- NaFeAs (P4/nmm, #129): MACE-MPA-0 (machine-learned potential) unit cell volume 100.4 Å³, number of formula units Z 2, volume per atom 16.73 Å³
- CaCe3Se4 (Cmmm): hybrid DFT (HSE06) cell volume V (16 atoms) 430.0 Å³
- RuIrSi4 (R-3m, #166): DFT (PBEsol) cell volume (hexagonal axes, 18 atoms) 269.9 Å³
- BaGaSbO (R3m): DFT (r2SCAN) unit cell volume (hexagonal axes) 314.8 Å³, number of formula units Z 3
- H8TiAs2F6 (P-3m1, #164): SevenNet-l3i5+D3(BJ) (machine-learned potential) (remark: doubtful: it relaxed to a cell whose proportions differ from the given one's by over 8%) volume of the conventional unit cell (Z = 1) 182.7 Å³
- ScGaAlN3 (I4mm, #107): DFT (PBEsol) volume of the conventional unit cell (12 atoms) 117.2 Å³
- HfZr2N3 (R-3m): DFT (r2SCAN) cell volume (hexagonal axes, 18 atoms) 214.4 Å³
- Ti5Mo (P-1): SevenNet-l3i5 (machine-learned potential) unit cell volume (6 atoms) 101.5 Å³, volume per atom 16.92 Å³
- BaMgMo3O8 (P63mc): DFT (r2SCAN) volume of the conventional unit cell (Z = 2) 385.6 Å³
- UCr2 (Fd-3m, #227): hybrid DFT (HSE06) unit cell volume (Z = 8) 343.1 Å³
- Sr3Tl6As4P2 (P-1, #2): DFT (r2SCAN) unit cell volume 442.1 Å³, number of formula units Z 1
- Pu3Ru (Pnma, #62): DFT (PBE) unit cell volume (16 atoms) 398.4 Å³